Calculated properties

Formula & Symmetry & Theory & Remark & Result \\
\hline
Tl₄TiO₄ (thallium titanium oxide) & P-1, #2 & r²SCAN & - & magnetic moment 0.00 μB per formula unit \\
HfVS₂Se₂ & P-3m1, #164 & HSE & another spin order may be lower & magnetic moment per formula unit 1.00 μB \\
Nb3Fe8Zn & P3m1 & HISS & not the ground state & net magnetic moment 18.28 μB per formula unit \\
Cr₃O₈ (chromium oxide) & P2₁/c, #14 & r²SCAN & - & net magnetic moment 0.00 μB/formula unit \\
K₂Sn₂BiAs (potassium tin bismuth arsenide) & P2₁, #4 & r²SCAN & - & total spin moment 0.00 μB per formula unit \\
RuBeSi (ruthenium beryllium silicide) & Cmcm, #63 & r²SCAN & - & magnetic moment 0.00 μB per formula unit \\
zinc aluminate spinel & - & HSE & - & net moment per formula unit 0.00 μB \\
Al3CrZr24N32 & Pm-3m & r²SCAN & the magnetic order is undecided & net moment 3.0 μB/formula unit \\
Bi₂TeSe₅ & P-1, #2 & r²SCAN+rVV10 & - & net magnetic moment 0.00 μB per formula unit \\
NaBaH3 & Pnma & r²SCAN & - & total magnetic moment per formula unit 0.00 μB \\
Co₃GeO₄ & I-42m, #121 & DFT-LDA & another spin order may be lower & total spin moment 7.20 μB per formula unit \\
Ba₃YB₉O₁₈ & P6₃/m, #176 & r²SCAN & - & net magnetic moment 0.00 μB per formula unit \\
ZrTiGe₂N₅ & P2/c, #13 & r²SCAN & - & total magnetic moment 0.00 μB per formula unit \\
Li₂InB₂ (lithium indium boride) & R-3m, #166 & r²SCAN+rVV10 & - & magnetic moment 0.00 μB/formula unit \\
ZnIn₂SnO₆ (zinc indium tin oxide) & Ibca, #73 & r²SCAN+rVV10 & - & magnetic moment 0.00 μB per formula unit \\
Ta₄WGeB₂ & I4/mcm, #140 & r²SCAN & - & total spin moment 0.00 μB per formula unit \\
double perovskite La₂MnTiO₆ & - & GGA-PBE & - & net magnetic moment 0.00 μB per formula unit \\
WRu₃Co₂ intermetallic & P-6m2, #187 & AM05 & another spin order may be lower & net magnetic moment 2.21 μB per formula unit \\
KFeSe2 & C2/c & r²SCAN & - & magnetic moment per formula unit 0.00 μB \\
CaMnAsH & P4/nmm, #129 & DFT-LDA & other calculations of this phase find no net moment & net magnetic moment 1.60 μB per formula unit \\
Tl₄SiS₄ & I-4, #82 & r²SCAN+rVV10 & - & magnetic moment 0.00 μB/formula unit \\
CsLiCrTe₃ (cesium lithium chromium telluride) & P2₁/m, #11 & r²SCAN+rVV10 & - & magnetic moment 2.74 μB per formula unit \\
Sc₆Ir₂O (scandium iridium oxide) & Fm-3m, #225 & r²SCAN & - & magnetic moment 0.00 μB/formula unit \\
LiCuMnTeO₆ & P1, #1 & r²SCAN+U & - & net moment 3.0 μB/formula unit \\